DFT results

Calculations on tetragonal S4O12 in #114 with r²SCAN+D4 yield a unit cell volume of 426.9 Å³ and a number of atoms in the cell of 32.
With DFT (LDA), we obtain for MgLu2Al7 in P-4m2 a unit cell volume of 191.0 Å³ and a number of formula units Z of 1.
Calculations on trigonal Sn6AgNiAu4 in #156 with DFT-PBEsol yield a unit cell volume of 256.8 Å³ and a number of atoms in the cell of 12.
With DFT-r2SCAN, we obtain for orthorhombic TaYN2O in #26 a unit cell volume of 246.3 Å³ and a number of formula units Z of 4.
With PET-OMat-S (machine-learned potential), we obtain for cubic InRhRuTi in #216 a unit cell volume of 251.7 Å³ and a number of formula units Z of 4.
With DFT-r2SCAN, we obtain for cubic ReVNb2 in #225 a unit cell volume of 255.4 Å³, a number of formula units Z of 4 and a volume per atom of 15.96 Å³.
Calculations on rhombohedral SnMgP in #166 with r²SCAN+SOC yield a unit cell volume (hexagonal axes) of 474.4 Å³, a number of atoms in the cell of 18 and a volume per atom of 26.36 Å³.
With EAM (force field), we obtain for hexagonal Al2CuNi in #187 (remark: doubtful: it relaxed to a cell whose proportions differ from the given one's by over 8%) a unit cell volume (Z = 1) of 56.22 Å³.
Calculations on tetragonal Bi8Ni3Gd4 in #115 with DFT-r2SCAN yield a unit cell volume (Z = 1) of 387.3 Å³.
Calculations on orthorhombic Pd3Co2Si10 in #71 with DFT-r2SCAN yield a unit cell volume (Z = 2) of 431.6 Å³.
With DFT-PBEsol, we obtain for cubic SnZrMg4O8 in #216 a unit cell volume (Z = 4) of 636.9 Å³.
Calculations on CuPbGeAs3 in P1 with DFT-r2SCAN yield a unit cell volume (Z = 2) of 294.7 Å³.